Q: What does hybrid DFT (HSE06) give for RbPbBi (space group P63mc)?
A: The volume of the unit cell (Z = 2) is 257.9 Å³.

Task: estimate the DFT-PBE result for SmTiSi (space group P4/nmm).
Answer: volume of the unit cell (6 atoms) 128.8 Å³

Q: What does SevenNet-l3i5 (machine-learned potential) give for Pt5SbSn (space group P4/mmm)?
A: The volume of the unit cell is 127.1 Å³ and the number of atoms in the cell is 7.

Task: estimate the hybrid DFT (HSE06) result for Ag4P2S7 (space group C2/c).
Answer: volume of the unit cell (52 atoms) 1152 Å³ and volume per atom 22.15 Å³

Q: What does DFT (r2SCAN) give for Au3Ca2Ga (space group Fmmm)?
A: The volume of the unit cell (Z = 8) is 1061 Å³.

Task: estimate the r2SCAN+rVV10 result for C12H14CoN4O6 (space group P-1).
Answer: volume of the unit cell 337.8 Å³, number of formula units Z 1 and volume per atom 9.130 Å³

Task: estimate the DFT (LDA) result for CaSe2Zn (space group R-3m).
Answer: volume of the unit cell (hexagonal axes, Z = 3) 251.9 Å³ and volume per atom 20.99 Å³

Q: What does DFT-PBEsol give for TiVGe2 (space group Imm2)?
A: The volume of the unit cell is 118.9 Å³ and the number of formula units Z is 2.

Task: estimate the DFT (r2SCAN) result for Ag2Ge4La3Rh2 (space group Immm).
Answer: volume of the unit cell 474.1 Å³ and number of atoms in the cell 22

Task: estimate the r2SCAN+rVV10 result for TaFe2As3 (space group Pmn21).
Answer: volume of the unit cell 725.3 Å³, number of formula units Z 8 and volume per atom 15.11 Å³

Task: estimate the r2SCAN+rVV10 result for PtTeIBr (space group P21/m).
Answer: volume of the unit cell (8 atoms) 222.6 Å³

Q: What does DFT (r2SCAN) give for pyrochlore Mn2O7Tl2?
A: The volume of the unit cell (88 atoms) is 973.3 Å³.